At the r²SCAN shifted to the HSE06 gap level, monoclinic Cu2 F8 Mg1 (P2₁/c, monoclinic) shows an onset of direct absorption at 1 per μm of 3.57 eV, a computed onset above band gap of 0.17 eV, an onset of direct absorption at 10 per μm of 4.65 eV, a direct absorption at 589 nm of 0.00 per μm and an efficiency of an ideal solar cell 0.5 μm thick by direct absorption of 1.0 %.
According to r²SCAN+U shifted to the HSE06 gap, Na2Ni3F8 (C2/m) has an onset of direct absorption at 1 per μm of 6.38 eV, a computed onset above band gap of 0.22 eV, an onset of direct absorption at 10 per μm of 8.10 eV, a direct absorption at 589 nm of 0.00 per μm and an efficiency of an ideal solar cell 0.5 μm thick by direct absorption of 0.0 %.
At the r²SCAN+rVV10 shifted to the HSE06 gap level, trigonal Ag1 Cl6 K1 Re1 (P3̄1c, trigonal) shows an onset of direct absorption at 1 per μm of 2.96 eV, a computed onset above band gap of 0.09 eV, an onset of direct absorption at 10 per μm of 3.14 eV, a direct absorption at 589 nm of 0.00 per μm and an efficiency of an ideal solar cell 0.5 μm thick by direct absorption of 4.7 %.
At the r²SCAN+rVV10 shifted to the HSE06 gap level, monoclinic C₈H₁₀O₈ (P2₁/c, monoclinic) shows an onset of direct absorption at 1 per μm of 3.05 eV, a computed onset above band gap of 0.08 eV, an onset of direct absorption at 10 per μm of 3.05 eV, a direct absorption at 589 nm of 0.00 per μm and an efficiency of an ideal solar cell 0.5 μm thick by direct absorption of 3.2 %.
At the r²SCAN+rVV10 shifted to the HSE06 gap level, K3LaCl6 (P21/c) shows an onset of direct absorption at 1 per μm of 6.93 eV, a computed onset above band gap of 0.06 eV, an onset of direct absorption at 10 per μm of 6.99 eV, a direct absorption at 589 nm of 0.00 per μm and an efficiency of an ideal solar cell 0.5 μm thick by direct absorption of 0.0 %.
At the r²SCAN+rVV10 shifted to the HSE06 gap level, Ba2CaCl6 (Immm) shows an onset of direct absorption at 1 per μm of 6.88 eV, a computed onset above band gap of 0.34 eV, an onset of direct absorption at 10 per μm of 7.38 eV, a direct absorption at 589 nm of 0.00 per μm and an efficiency of an ideal solar cell 0.5 μm thick by direct absorption of 0.0 %.
According to r²SCAN+U shifted to the HSE06 gap, Cs2CeCo2O6 (R-3m) has an onset of direct absorption at 1 per μm of 3.34 eV, a computed onset above band gap of 0.03 eV, an onset of direct absorption at 10 per μm of 3.56 eV, a direct absorption at 589 nm of 0.00 per μm and an efficiency of an ideal solar cell 0.5 μm thick by direct absorption of 2.0 %.
At the r²SCAN shifted to the HSE06 gap level, triclinic Ga11 N1 O15 (P1, triclinic) shows an onset of direct absorption at 1 per μm of 3.90 eV, a computed onset above band gap of 0.41 eV, an onset of direct absorption at 10 per μm of 5.38 eV, a direct absorption at 589 nm of 0.00 per μm and an efficiency of an ideal solar cell 0.5 μm thick by direct absorption of 0.5 %.
At the r²SCAN shifted to the HSE06 gap level, rhombohedral Cd2 Dy1 O6 Sb1 (R3, rhombohedral) (remark: 4f levels left out) shows an onset of direct absorption at 1 per μm of 4.10 eV, a computed onset above band gap of 0.63 eV, an onset of direct absorption at 10 per μm of 4.66 eV, a direct absorption at 589 nm of 0.00 per μm and an efficiency of an ideal solar cell 0.5 μm thick by direct absorption of 0.2 %.
At the r²SCAN+rVV10 shifted to the HSE06 gap level, FrGdCdSe3 (Cmcm) shows an onset of direct absorption at 1 per μm of 3.05 eV, a computed onset above band gap of 0.08 eV, an onset of direct absorption at 10 per μm of 3.34 eV, a direct absorption at 589 nm of 0.00 per μm and an efficiency of an ideal solar cell 0.5 μm thick by direct absorption of 4.1 %.
At the r²SCAN+U+rVV10 shifted to the HSE06 gap level, orthorhombic Cl2 Fe1 O2 Sc1 (Pmm2, orthorhombic) shows an onset of direct absorption at 1 per μm of 3.50 eV, a computed onset above band gap of 0.07 eV, an onset of direct absorption at 10 per μm of 3.82 eV, a direct absorption at 589 nm of 0.00 per μm and an efficiency of an ideal solar cell 0.5 μm thick by direct absorption of 1.3 %.
According to r²SCAN shifted to the HSE06 gap, monoclinic C1 In1 Na2 O7 P1 (P2₁/m, monoclinic) has an onset of direct absorption at 1 per μm of 6.23 eV, a computed onset above band gap of 1.32 eV, an onset of direct absorption at 10 per μm of 7.37 eV, a direct absorption at 589 nm of 0.00 per μm and an efficiency of an ideal solar cell 0.5 μm thick by direct absorption of 0.0 %.
According to r²SCAN+rVV10 shifted to the HSE06 gap, CsAg3Se2 (P-3m1) has an onset of direct absorption at 1 per μm of 3.05 eV, a computed onset above band gap of 0.41 eV, an onset of direct absorption at 10 per μm of 3.35 eV, a direct absorption at 589 nm of 0.00 per μm and an efficiency of an ideal solar cell 0.5 μm thick by direct absorption of 3.3 %.
According to r²SCAN shifted to the HSE06 gap, SrCaCuO2Cl2 (I4mm) has an onset of direct absorption at 1 per μm of 3.69 eV, a computed onset above band gap of 0.78 eV, an onset of direct absorption at 10 per μm of 3.76 eV, a direct absorption at 589 nm of 0.00 per μm and an efficiency of an ideal solar cell 0.5 μm thick by direct absorption of 0.4 %.
At the r²SCAN+rVV10 shifted to the HSE06 gap level, monoclinic Cl4 In1 (C2/m, monoclinic) shows an onset of direct absorption at 1 per μm of 5.16 eV, a computed onset above band gap of 0.90 eV, an onset of direct absorption at 10 per μm of 6.12 eV, a direct absorption at 589 nm of 0.00 per μm and an efficiency of an ideal solar cell 0.5 μm thick by direct absorption of 0.0 %.
At the r²SCAN+U+rVV10 shifted to the HSE06 gap level, CrGe2F6 (C2/c) shows an onset of direct absorption at 1 per μm of 4.28 eV, a computed onset above band gap of 0.08 eV, an onset of direct absorption at 10 per μm of 6.13 eV, a direct absorption at 589 nm of 0.00 per μm and an efficiency of an ideal solar cell 0.5 μm thick by direct absorption of 0.0 %.
According to r²SCAN+rVV10 shifted to the HSE06 gap, monoclinic Ag1 Cl5 K1 La1 (C2/c, monoclinic) has an onset of direct absorption at 1 per μm of 5.09 eV, a computed onset above band gap of 0.05 eV, an onset of direct absorption at 10 per μm of 5.29 eV, a direct absorption at 589 nm of 0.00 per μm and an efficiency of an ideal solar cell 0.5 μm thick by direct absorption of 0.0 %.
According to r²SCAN shifted to the HSE06 gap+SOC, rhombohedral Bi1 La1 O3 (R3c, rhombohedral) has an onset of direct absorption at 1 per μm of 4.00 eV, a computed onset above band gap of 0.08 eV, an onset of direct absorption at 10 per μm of 4.05 eV, a direct absorption at 589 nm of 0.00 per μm and an efficiency of an ideal solar cell 0.5 μm thick by direct absorption of 0.0 %.
At the r²SCAN shifted to the HSE06 gap level, tetragonal Al2 S4 Zn1 (I4̄, tetragonal) shows an onset of direct absorption at 1 per μm of 4.45 eV, a computed onset above band gap of 0.16 eV, an onset of direct absorption at 10 per μm of 5.08 eV, a direct absorption at 589 nm of 0.00 per μm and an efficiency of an ideal solar cell 0.5 μm thick by direct absorption of 0.0 %.
At the r²SCAN shifted to the HSE06 gap level, monoclinic O7 Se2 Th1 (P2₁/c, monoclinic) shows an onset of direct absorption at 1 per μm of 6.04 eV, a computed onset above band gap of 0.07 eV, an onset of direct absorption at 10 per μm of 6.39 eV, a direct absorption at 589 nm of 0.00 per μm and an efficiency of an ideal solar cell 0.5 μm thick by direct absorption of 0.0 %.
At the r²SCAN+rVV10 shifted to the HSE06 gap level, C12H12F6N4Si (P-1) shows an onset of direct absorption at 1 per μm of 4.54 eV, a computed onset above band gap of 0.09 eV, an onset of direct absorption at 10 per μm of 4.54 eV, a direct absorption at 589 nm of 0.00 per μm and an efficiency of an ideal solar cell 0.5 μm thick by direct absorption of 0.0 %.
At the r²SCAN shifted to the HSE06 gap level, hexagonal Pr(OH)₃ (remark: 4f levels left out) shows an onset of direct absorption at 1 per μm of 5.45 eV, a computed onset above band gap of 0.06 eV, an onset of direct absorption at 10 per μm of 6.51 eV, a direct absorption at 589 nm of 0.00 per μm and an efficiency of an ideal solar cell 0.5 μm thick by direct absorption of 0.0 %.
According to r²SCAN+rVV10 shifted to the HSE06 gap, triclinic C₁₁H₆Cl₂FN (P1̄, triclinic) has an onset of direct absorption at 1 per μm of 4.46 eV, a computed onset above band gap of 0.25 eV, an onset of direct absorption at 10 per μm of 4.54 eV, a direct absorption at 589 nm of 0.00 per μm and an efficiency of an ideal solar cell 0.5 μm thick by direct absorption of 0.0 %.
At the r²SCAN+U shifted to the HSE06 gap level, monoclinic Mn2 O7 Ta2 (C2/m, monoclinic) shows an onset of direct absorption at 1 per μm of 4.32 eV, a computed onset above band gap of 0.13 eV, an onset of direct absorption at 10 per μm of 4.41 eV, a direct absorption at 589 nm of 0.00 per μm and an efficiency of an ideal solar cell 0.5 μm thick by direct absorption of 0.0 %.
At the r²SCAN+rVV10 shifted to the HSE06 gap level, triclinic C₁₄H₁₁EuN₂O₁₁ (P1̄, triclinic) shows an onset of direct absorption at 1 per μm of 2.89 eV, a computed onset above band gap of 0.02 eV, a direct absorption at 589 nm of 0.00 per μm and an efficiency of an ideal solar cell 0.5 μm thick by direct absorption of 5.4 %.
According to r²SCAN+rVV10 shifted to the HSE06 gap, monoclinic C₇H₈FNO₂S (P2₁/c, monoclinic) has an onset of direct absorption at 1 per μm of 4.91 eV, a computed onset above band gap of 0.07 eV, an onset of direct absorption at 10 per μm of 5.13 eV, a direct absorption at 589 nm of 0.00 per μm and an efficiency of an ideal solar cell 0.5 μm thick by direct absorption of 0.0 %.
According to r²SCAN+rVV10 shifted to the HSE06 gap, trigonal Hf1 O8 W2 (P3̄m1, trigonal) has an onset of direct absorption at 1 per μm of 5.37 eV, a computed onset above band gap of 0.07 eV, an onset of direct absorption at 10 per μm of 5.79 eV, a direct absorption at 589 nm of 0.00 per μm and an efficiency of an ideal solar cell 0.5 μm thick by direct absorption of 0.0 %.
At the r²SCAN+rVV10 shifted to the HSE06 gap level, monoclinic C₁₈H₁₅N₃O (P2₁, monoclinic) shows an onset of direct absorption at 1 per μm of 3.86 eV, a computed onset above band gap of 0.02 eV, an onset of direct absorption at 10 per μm of 4.03 eV, a direct absorption at 589 nm of 0.00 per μm and an efficiency of an ideal solar cell 0.5 μm thick by direct absorption of 0.1 %.
According to r²SCAN shifted to the HSE06 gap+SOC, triclinic Br8 Li2 Pb1 Th1 (P1̄, triclinic) has an onset of direct absorption at 1 per μm of 4.09 eV, a computed onset above band gap of 0.11 eV, an onset of direct absorption at 10 per μm of 4.12 eV, a direct absorption at 589 nm of 0.00 per μm and an efficiency of an ideal solar cell 0.5 μm thick by direct absorption of 0.0 %.
According to r²SCAN+rVV10 shifted to the HSE06 gap, monoclinic C₆H₈N₂S₄ (P2₁/c, monoclinic) has an onset of direct absorption at 1 per μm of 3.77 eV, a computed onset above band gap of 0.24 eV, an onset of direct absorption at 10 per μm of 3.77 eV, a direct absorption at 589 nm of 0.00 per μm and an efficiency of an ideal solar cell 0.5 μm thick by direct absorption of 0.3 %.
At the r²SCAN+U shifted to the HSE06 gap level, tetragonal Co1 O4 P1 (I4̄, tetragonal) shows an onset of direct absorption at 1 per μm of 3.22 eV, a computed onset above band gap of 0.16 eV, an onset of direct absorption at 10 per μm of 3.29 eV, a direct absorption at 589 nm of 0.00 per μm and an efficiency of an ideal solar cell 0.5 μm thick by direct absorption of 2.5 %.
According to r²SCAN shifted to the HSE06 gap, orthorhombic Ba1 La4 O8 Sr1 (Pmc2₁, orthorhombic) has an onset of direct absorption at 1 per μm of 5.07 eV, a computed onset above band gap of 0.47 eV, an onset of direct absorption at 10 per μm of 5.64 eV, a direct absorption at 589 nm of 0.00 per μm and an efficiency of an ideal solar cell 0.5 μm thick by direct absorption of 0.0 %.